Calculated properties

Heusler MnCo₂Ge by r²SCAN => cell volume 184.9 Å³, number of formula units Z 4, volume per atom 11.56 Å³
Cr-Co-Bi compound Cr₃Co₃Bi₂ (P6̄m2, No. 187) by PBE => unit cell volume 122.6 Å³, number of formula units Z 1
Sr2ScSbO6 (R-3) by SevenNet-0+D3(BJ) (machine-learned potential) => unit cell volume (hexagonal axes, Z = 3) 394.5 Å³
SrPdCuAsSb (P4/nmm, No. 129) by PET-OMat-S (machine-learned potential) => unit-cell volume 214.4 Å³, number of formula units Z 2
barium germanide (Ba₂Ge) (Pnma, No. 62) by r²SCAN => unit cell volume 468.5 Å³, number of formula units Z 4
BaWRe2N6 (Amm2) by r²SCAN => volume of the unit cell 287.4 Å³, number of atoms in the cell 20, volume per atom 14.37 Å³
Cr₅B₂As (I4/mcm, No. 140) by r²SCAN => unit-cell volume (Z = 4) 350.4 Å³
PbIBr2 (C2/m) by HSE06+D3 => cell volume (Z = 4) 773.6 Å³, volume per atom 48.35 Å³